First-principles data

When Al3Hg3Sb3SO2 [Cm, monoclinic] is calculated with r²SCAN, the average of the 4 shortest interatomic distances from the Hg site is 2.797 Å.